Calculated properties

VNi3Se4 [P-43m] was studied in PBEsol+DMFT, where its electronic heat capacity coefficient γ equals 42.224 mJ/(mol K²).

Within PBEsol+DMFT, Mg2HfZrRh2Ga2 [P-4m2, no. 115] (P-4m2 configuration, 33% heteroatomic pairs) is found to have an electronic heat capacity coefficient γ of 7.048 mJ/(mol K²).